DFT results

r2SCAN+U+rVV10 run on RbMnICl₆ in Cm finished: nearest neighbours (Mn–Cl) = 2.26 Å, nearest neighbours (I–Cl) = 2.54 Å, nearest neighbours (Rb–Cl) = 3.36 Å
r²SCAN run on V4ReRu in P4/mmm finished: volume = 13.4 Å³ per atom
r2SCAN+rVV10 run on ZrTe₃ in P2₁/m, (101̄) facet, Te termination above 2 Te finished: outer atoms move out from slab middle (Te) = -0.02 Å
HSE run on Hf₂Zr₂SSe₇ in P3m1, (0001) plane strained biaxially by +3% finished: calculated band gap = 1.17 eV
r²SCAN run on Ti₃Co₄Cu in R3̄m finished: net moment = 0.00 μB per atom
r²SCAN run on molybdenite (MoS₂) in P6₃/mmc, vacancy–Se defect pair (V(S)–Se(S)) (remark: Se_S–v_S(-1) has its parts in two layers; at or just beyond a band edge in HSE06) finished: transition level above valence band (-1/-2) = 1.24 eV
r²SCAN run on SrMgZnIn₂ in I4̄m2 finished: width of hyperbolic range = 0.00 eV, mean interband ε2 from 800 to 2500 nm = 16
r²SCAN run on Fe₃Rh₄Ir in Pmma finished: states at the Fermi level = 0.73 per eV per atom
HSE run on Sr₂RuH₆ in Fm3̄m, (110) facet, 10.6-Å-thick slab finished: surface electron affinity = 1.69 eV
r2SCAN+rVV10 run on Ba₃P₂ in P3̄m1 finished: electrons per atom (filled shells, Ba 5p) = 6.0, band centre from the valence band top (filled shells, Ba 5p) = -13.34 eV, electrons per atom (filled shells, P 3p) = 5.0, band centre from the valence band top (filled shells, P 3p) = -1.07 eV
r²SCAN run on KFe₂Al₃Si₂O₁₀(OH)₂ in P1 finished: shear modulus = 33 GPa, Young's modulus = 84 GPa
G0W0 from r2SCAN run on BiAlSe₂ in R3̄m finished: lifetime of electrons at 2 eV by G0W0 = 10.7 fs, inelastic mean free path of electrons at 2 eV by G0W0 = 6.6 nm, inelastic mean free path of electrons at 5 eV by G0W0 = 4.3 nm, lifetime of holes at 2 eV by G0W0 = 15.7 fs, inelastic mean free path of holes at 2 eV by G0W0 = 9.3 nm